PBE+D3(BJ) run on ZrTe₅ in Cmcm, orthorhombic, free-standing 2D crystal, 2-layer slab (remark: doubtful) finished: cleavage energy = 0.4 J/m2
PBE+D3(BJ) run on MnFeSeTe in Pmm2, sheet, 3 layers finished: cleavage energy = 0.6 J/m2